Simulation summary

| compound | space group | theory | result |
|---|---|---|---|
| (N₂H₅)(BF₄) | C2/c | HSE06 | calculated Eg (direct) 8.33 eV; bandgap calculated with spin–orbit coupling (SOC) 8.29 eV |
| AlPSiSe | P3m1 | rev-vdW-DF2 | bulk modulus 34 GPa |